{"formula": "CaFe2O4-type SrIn₂O₄", "xc": "r2SCAN", "hydrogenic donor binding energy [meV]": 25.7, "donor Bohr radius [Å]": 20.9, "total (electronic + ionic) dielectric constant ε0 for screening of a point charge": 13.3}